Computed values

Crystal, Space group, Functional, Result
PrPtSb, "P6₃mc, no. 186", "PBEsol, harmonic", "top of the phonon spectrum by PBEsol 202 cm⁻¹; most imaginary phonon (negative, or 0 if there is none) by PBEsol 0 cm⁻¹; lowest optical phonon at Γ (negative if imaginary) by PBEsol 62 cm⁻¹; mean frequency of Sb's vibrations by PBEsol 137 cm⁻¹; root-mean-square displacement of Sb along one axis at 298 K by PBEsol 0.095 Å; root-mean-square displacement of Sb along one axis at 0 K by PBEsol 0.037 Å"
Rh₂BeH₂, "I4/mmm, no. 139", "PBEsol, harmonic", "top of the phonon spectrum by PBEsol 1191 cm⁻¹; most imaginary phonon (negative, or 0 if there is none) by PBEsol 0 cm⁻¹; lowest optical phonon at Γ (negative if imaginary) by PBEsol 98 cm⁻¹; mean frequency of H's phonons by PBEsol 969 cm⁻¹; root-mean-square displacement of H along one axis at 298 K by PBEsol 0.144 Å; root-mean-square displacement of H along one axis at 0 K by PBEsol 0.1341 Å"